r2SCAN+rVV10 run on Al(HPO₄)(H₂PO₄)·4H₂O (space group P2₁) finished: volume of the unit cell (52 atoms) = 428.0 Å³, volume per atom = 8.230 Å³
rVV10 run on C₁₄H₂₄Ge₂ (space group C2/m) finished: volume of the unit cell (Z = 2) = 782.6 Å³
DFT (r2SCAN) run on NaCu(SO4)F (space group C2/c) finished: volume of the unit cell = 372.8 Å³, number of formula units Z = 4
hybrid DFT (HSE06) run on PbSnO₃ (lead metastannate) (space group R3̄) (remark: doubtful: it relaxed to a cell whose proportions differ from the given one's by over 8%) finished: unit cell volume (hexagonal axes) = 560.5 Å³, number of formula units Z = 6
PET-OMat-S (machine-learned potential) run on cubic chromium nitride (remark: not the ground state) finished: cell volume V = 70.34 Å³, number of formula units Z = 4
PBE0 run on rhombohedral LAO (space group R3̄c) finished: unit cell volume (hexagonal axes) = 325.2 Å³, number of formula units Z = 6, volume per atom = 10.84 Å³
r2SCAN+rVV10 run on NaAlTe₂ (space group Fdd2) finished: conventional cell volume (32 atoms) = 1008 Å³
r2SCAN+rVV10 run on GeBi₂Te₄ (space group R3m) finished: unit cell volume (hexagonal axes) = 685.0 Å³, number of atoms in the cell = 21
DFT (PBEsol) run on Sr₂HfTiO₆ (space group Amm2) finished: conventional cell volume = 259.0 Å³, number of formula units Z = 2
DFT (r2SCAN) run on Fe (iron) (space group Cm) finished: cell volume V = 985.6 Å³, number of atoms in the cell = 80, volume per atom = 12.32 Å³
r2SCAN+rVV10 run on monoclinic copper germanium sulfide (space group Cc) finished: cell volume V = 433.2 Å³, number of formula units Z = 4
SevenNet-0 (machine-learned potential) run on SnPb₃CGe₃ (space group Cm) finished: volume of the unit cell = 462.8 Å³, number of formula units Z = 2, volume per atom = 28.92 Å³